{"compound": "Sr2CuWO6", "space_group": "I4/m", "method": "DFT-r2SCAN", "average net Bader charge per Sr atom [e]": 1.65, "average net Bader charge per Cu atom [e]": 1.26, "average net Bader charge per W atom [e]": 3.09, "average net Bader charge per O atom [e]": -1.27}
{"compound": "C16H20O3S", "space_group": "Cc", "method": "r2SCAN+rVV10", "average net Bader charge per C atom [e]": 0.01, "average net Bader charge per H atom [e]": 0.06, "average net Bader charge per O atom [e]": -1.33, "average net Bader charge per S atom [e]": 2.57}
{"compound": "La2Mg6Y", "space_group": "P6/mmm", "method": "DFT-r2SCAN", "average net Bader charge per La atom [e]": 0.45, "average net Bader charge per Y atom [e]": 0.74}
{"compound": "TmSc2Cu", "space_group": "Pnma", "method": "DFT-r2SCAN", "average net Bader charge per Cu atom [e]": -2.60}
{"compound": "Na6BeO4", "space_group": "P63mc", "method": "DFT-r2SCAN", "average net Bader charge per Na atom [e]": 0.83, "average net Bader charge per Be atom [e]": 1.74, "average net Bader charge per O atom [e]": -1.68}
{"compound": "Co2P2Sc", "space_group": "P4/nmm", "method": "DFT-r2SCAN", "average net Bader charge per Sc atom [e]": 1.64, "average net Bader charge per Co atom [e]": -0.16, "average net Bader charge per P atom [e]": -0.66}
{"compound": "CsO2Sb", "space_group": "C2/c", "method": "DFT-r2SCAN", "average net Bader charge per Cs atom [e]": 0.85, "average net Bader charge per Sb atom [e]": 1.80, "average net Bader charge per O atom [e]": -1.32}
{"compound": "sigma-phase CoV2", "method": "DFT-r2SCAN", "average net Bader charge per V atom [e]": 0.58, "average net Bader charge per Co atom [e]": -1.17}